Calculated properties

K2PaSbO6 in P4/mmm by r2SCAN+SOC → magnitude of the valence-band spin splitting 0.00 meV, valence-band spin-splitting coefficient α 0.00 eV Å, spin-orbit-induced spin splitting in the conduction band 0.00 meV, spin-splitting coefficient α_CB 0.00 eV Å
1T-hafnium ditelluride in P-3m1, Pd-for-Hf substitution, 1/9 substitution by DFT-r2SCAN → mean density of states in a window of roughly ±0.4 eV centred on E_F 0.291 states/eV per atom
yttrium diselenide in P4/nmm by DFT-r2SCAN → reflection dip wavelength λ_dip 480 nm, minimum reflectance of the dip 16 %
MoSeS in P-3m1, S vacancy, in the growth that favours it most by r2SCAN+rVV10 with HSE06 band edges → formation energy in the 0 charge state with the Fermi level at the valence band maximum 1.80 eV, formation energy in the -1 charge state with the Fermi level at the valence band maximum 2.74 eV
BiSeI in P21/m by r2SCAN shifted to the HSE06 gap+SOC → n(0) 3.24, ion-clamped dielectric constant 10.5, refractive index at 589 nm 3.61, Δn (long-wavelength limit) 0.382, birefringence at 589 nm 0.065, direct absorption edge (α = 1 μm⁻¹) 1.27 eV
TiW(PO4)3 in R3c by r2SCAN+U → m*_DOS (electrons) 12 m_0, effective density of states at the conduction band edge at 300 K 1.1e+21 cm^-3, separation between the lowest conduction band and the next one of the same spin 0.00 eV, valence band DOS mass 16 m_0, valence band effective density of states N_v at 300 K 1.6e+21 cm^-3, spacing between the uppermost valence band and the next one of like spin 1.53 eV
TiNb2C2(10-1) slab in C2/c by DFT-r2SCAN → E_surf 2.01 J/m^2
Rb2AgHgCl6 in P21/c by r2SCAN+rVV10 → Hg–Cl nearest-neighbor distance 2.41 Å, Ag–Cl nearest-neighbor distance 2.46 Å, Rb–Cl nearest-neighbor distance 3.30 Å
MoS2 (0001) [P63/mmc] covered by FePt (101) [P4/mmm] by r2SCAN+rVV10 with HSE06 band edges (remark: this method failed a lab check: a barrier's change between two metals on one substrate) → barrier height Φ_Bn 0.54 eV, barrier height Φ_Bp 0.91 eV
Pd5BiSe in P4/mmm by DFT-r2SCAN → Fermi-level density of states g(E_F) in the presence of SOC 0.62 per eV per atom
MgGa2SiAs4 in I-42m by DFT-r2SCAN → one-dimensional rms displacement of Mg atoms at 0 K 0.059 Å, one-dimensional rms displacement of Ga atoms at 0 K 0.044 Å, one-dimensional rms displacement of Si atoms at 0 K 0.048 Å, one-dimensional rms displacement of As atoms at 0 K 0.041 Å
Mg2WPt3 in P4/mmm by SOGGA → lowest ω_opt(Γ) (< 0 if imaginary) 57.81 cm-1
BaFeAl4 in Pmma by DFT-r2SCAN → DOS at E_F 0.56 per eV per atom
ordered Cd0.2Zn0.8Te in R3m by DFT-PBEsol → theoretical smallest valence-to-conduction band gap at the same k-point 0.901 eV
Nb2Ru3 in I4/mmm by HSEsol+SOC → mean density of states in a window of roughly ±0.4 eV centred on E_F 0.416 states/eV per atom
Ni5SiSb in P4/mmm by DFT-r2SCAN → shear modulus 74.2 GPa, Young modulus 197 GPa, Poisson's ratio σ 0.33, density 8.52 g/cc, bulk modulus of elasticity 189 GPa, universal anisotropy index A^U 0.08
Cs2RbUBr8 in P2/m by r2SCAN+rVV10 → net magnetization 0.08 μ_B/atom
LaAu5S4 in P-1 by DFT-r2SCAN → theoretical smallest direct gap including spin–orbit coupling (SOC) 1.26 eV
SrZnSi2N4 in I-4, with the lattice vectors of CaZnSi2N4 by HSE06+BSE → real part of the complex refractive index at 589 nm with excitonic effects 2.352
La2SnO2 in I4/mmm by DFT-r2SCAN → shear modulus 31.6 GPa, Young modulus 80 GPa
NaCu2Ta4O12 in Pmmn by DFT-r2SCAN → theoretical E_gap 0.00 eV
K2MgNiF6 in P4/mmm by r2SCAN+U → Mg–F nearest-neighbor distance 1.98 Å, Ni–F nearest-neighbor distance 2.00 Å, K–F nearest-neighbor distance 2.81 Å
diiron carbide in Pnnm by DFT-r2SCAN (remark: the magnetic order is undecided) → largest atom-resolved magnetic moment 1.94 μ_B, magnetization 1.58 T, modulus of the electron spin polarization P(E_F) 68 %, magnetic energy difference ΔE = E_other − E_FM (lowest-energy other order) 3 meV per magnetic atom [experiment: Fe2C (ε): saturation moment per atom 1.15 μB]
Y4GaAl in C2/c by DFT-r2SCAN → density 4.47 g/cc